## Zn2Si2PAs3 (C2, monoclinic), +2% (001) biaxial strain
DFT-PBEsol results
lowest optical phonon at the zone centre (negative if imaginary): 80.26 cm⁻¹

## Ca2CuInS4 (calcium copper indium sulfide) (I-42m, tetragonal)
PET-MAD-S 1.6 (machine-learned potential) results
lowest optical phonon at the zone centre (negative if imaginary): 71.33 cm⁻¹
mean lattice thermal conductivity at 300 K: 2.349 W/(m K)
lattice thermal conductivity across the c axis at 300 K: 2.800 W/(m K)
lattice thermal conductivity along the c axis at 300 K: 1.446 W/(m K)
mean lattice thermal conductivity at 300 K with a single isotope of each element: 2.356 W/(m K)

## Ba-Ca-Au-Ag compound BaCaAu2Ag2 (P-3m1, trigonal), at p = 4 GPa
DFT-r2SCAN results
lowest optical phonon at the zone centre (negative if imaginary): 53.77 cm⁻¹

## Ga-In-Bi compound GaInBi2 (R3m, rhombohedral)
DFT-HSE06 results
lowest optical phonon at the zone centre (negative if imaginary): 28.22 cm⁻¹